DFT results

Calculations on BaSr5Bi4 (space group C2/m) with r2SCAN+rVV10 yield a principal EFG component Vzz at the Ba site of 12.1 ×10²¹ V/m², a barium electric field gradient (EFG) asymmetry parameter of 0.42, a Ba NQCC (absolute value) of 69.1 MHz and a highest ν_NQR(Ba) of 35.6 MHz.